Crystal; Theory; Remark; Total energy per atom referenced to the 2H (trigonal prismatic) polymorph [meV per atom]
3R-tungsten(IV) sulfide; revTPSS; doubtful: it includes the strain energy of another functional's geometry; 1.34